{"formula": "InAlN2", "sg": "P3m1", "xc": "PBEsol", "unit cell volume [Å³]": 51.66, "number of formula units Z": 1, "volume per atom [Å³]": 12.91}
{"formula": "BaPo6U2", "sg": "Immm, no. 71", "xc": "PBE", "volume of the unit cell (Z = 2) [Å³]": 683.1, "volume per atom [Å³]": 37.95}
{"formula": "La2ZrTiO6", "sg": "P21/c", "xc": "r2SCAN", "unit-cell volume [Å³]": 269.6, "number of atoms in the cell": 20}
{"formula": "CdHgPbS4Zn", "sg": "Cm, no. 8", "xc": "BEEF-vdW", "volume of the unit cell [Å³]": 431.7, "number of atoms in the cell": 16, "volume per atom [Å³]": 26.98}
{"formula": "PtSnY2", "sg": "P2_1/m, no. 11", "xc": "r2SCAN+rVV10", "volume of the unit cell [Å³]": 198.6, "number of formula units Z": 2}
{"formula": "AgSr", "sg": "Pnma, no. 62", "xc": "r2SCAN", "unit cell volume (Z = 8) [Å³]": 505.8}
{"formula": "NiPtSbO6", "sg": "P42nm", "xc": "r2SCAN+U", "unit cell volume [Å³]": 196.2, "number of formula units Z": 2}
{"formula": "IrNb2Ti3", "sg": "R-3m, no. 166", "xc": "PBEsol", "unit cell volume (hexagonal axes, Z = 3) [Å³]": 295.4}
{"formula": "BN", "sg": "P63/mmc", "xc": "r2SCAN+D3(BJ)", "unit-cell volume [Å³]": 21.33, "number of atoms in the cell": 4, "volume per atom [Å³]": 5.332}
{"formula": "Sn2SSe", "sg": "R-3m", "xc": "LDA", "volume of the unit cell (hexagonal axes) [Å³]": 292.6, "number of formula units Z": 3, "volume per atom [Å³]": 24.39}
{"formula": "AgIn", "sg": "Pm", "xc": "r2SCAN", "unit cell volume (10 atoms) [Å³]": 209.5}
{"formula": "AgFe2S3", "sg": "P2_1/c, no. 14", "xc": "r2SCAN", "unit cell volume (Z = 4) [Å³]": 495.6}
{"formula": "delafossite CuLaO2", "sg": "R-3m, no. 166", "xc": "MS2", "unit cell volume (hexagonal axes, Z = 3) [Å³]": 214.3}
{"formula": "AlAs4GaIn2", "sg": "I-4, no. 82", "xc": "MS-B86bl", "cell volume V [Å³]": 415.3, "number of atoms in the cell": 16}
{"formula": "GeSiTa", "sg": "P4mm, no. 99", "xc": "PBEsol", "unit-cell volume (Z = 4) [Å³]": 181.7}
{"formula": "Co2InNi", "sg": "I4/mmm, no. 139", "xc": "PBEsol", "cell volume [Å³]": 100.2, "number of atoms in the cell": 8, "volume per atom [Å³]": 12.53}
{"formula": "AlGa2Te3", "sg": "C2/m, no. 12", "xc": "r2SCAN+rVV10", "unit cell volume (24 atoms) [Å³]": 739.0}
{"formula": "F6NaTa", "sg": "P4_2/mcm, no. 132", "xc": "mBEEF", "unit-cell volume (16 atoms) [Å³]": 218.0}
{"formula": "half-Heusler AsLiZn", "sg": "F-43m, no. 216", "xc": "AM05", "volume of the unit cell (12 atoms) [Å³]": 203.6, "volume per atom [Å³]": 16.97}
{"formula": "As2BaFeHg", "sg": "F222, no. 22", "xc": "PBE", "volume of the unit cell (20 atoms) [Å³]": 487.4}
{"formula": "BaPd2Zn3", "sg": "Cmcm, no. 63", "xc": "r2SCAN", "cell volume [Å³]": 479.3, "number of atoms in the cell": 24}
{"formula": "Ag3Li4", "sg": "I4/mmm, no. 139", "xc": "r2SCAN", "unit cell volume (Z = 2) [Å³]": 219.7, "volume per atom [Å³]": 15.70}
{"formula": "Cu3HfS2Se2", "sg": "Cmm2, no. 35", "xc": "PBEsol", "unit cell volume [Å³]": 337.9, "number of atoms in the cell": 16}
{"formula": "Ag2BeSnTe4", "sg": "I-42m, no. 121", "xc": "MS0", "unit-cell volume (Z = 2) [Å³]": 473.3, "volume per atom [Å³]": 29.58}